DFT results

hexagonal K2SiF6 [P63mc]; r²SCAN; conventional cell volume 247.9 Å³; number of atoms in the cell 18
O$_{6}$PbSnTi$_{2}$ [P4mm]; HSE; conventional cell volume (10 atoms) 135.6 Å³